First-principles data

* lutetium silver magnesium telluride (LuAgMgTe3) [P63mc], temperature: 600, bands: hse06, carriers: electrons, doping: 19: phonons at Γ and the response to a field (r2SCAN) zero-frequency dielectric constant ε(0) given to AMSET 12.7, effective PO phonon energy ħω_PO 19 meV
* mercury phosphide (HgP2) [Pna21], temperature: 300, bands: hse06, carriers: holes, doping: 19: phonons at Γ and the response to a field (r2SCAN+rVV10) zero-frequency dielectric constant ε(0) given to AMSET 15.1, effective PO phonon energy ħω_PO 15 meV
* cadmium zinc antimonide (CdZnSb2) [P212121], temperature: 600, bands: hse06, carriers: electrons, doping: 19: phonons at Γ and the response to a field (r2SCAN+rVV10) zero-frequency dielectric constant ε(0) given to AMSET 29.5, effective PO phonon energy ħω_PO 12 meV
* InWO4 [C2/m], temperature: 600, bands: hse06, carriers: holes, doping: 19: phonons at Γ and the response to a field (r2SCAN+U) zero-frequency dielectric constant ε(0) given to AMSET 20.4, effective PO phonon energy ħω_PO 64 meV